At the WC level, CsMg₂Cd₂As₃ (P4̄m2) shows a CBM effective mass of 0.09 m₀.

According to r²SCAN, rubidium stannate (Cmcm) has a CBM effective mass of 0.41 m₀.